Computed values

Task: estimate the DFT-r2SCAN result for Fe$_3$Pt$_4$Cu (P4/mmm, no. 123).
Answer: total magnetic moment 10.93 μB/formula unit

Task: estimate the r2SCAN+U+rVV10 result for K2FeSnCl6 (P-1).
Answer: total magnetic moment 0.00 μB/formula unit

Task: estimate the DFT-PBEsol result for Ca$_2$Mn$_3$O$_8$ (C2/m, no. 12).
Answer: total magnetic moment 9.00 μB/formula unit

Q: What does r2SCAN+rVV10 give for Y7Ru2Rh4Cl2 (I4/mmm)?
A: The total magnetic moment is 0.00 μB/formula unit.

Task: estimate the DFT-r2SCAN result for NaCaTiTaO$_6$ (Pc, no. 7).
Answer: total magnetic moment 0.00 μB/formula unit

Task: estimate the DFT-HSE06 result for Ag2CdGeS4 (Pna21).
Answer: total magnetic moment 0.00 μB/formula unit

Task: estimate the DFT-r2SCAN result for Co$_4$CuIn$_3$ (P4/mmm, no. 123) (remark: another spin order may be lower).
Answer: total magnetic moment 5.05 μB/formula unit

Task: estimate the r2SCAN+rVV10 result for Si$_2$Te (Cmcm, no. 63).
Answer: total magnetic moment 0.00 μB/formula unit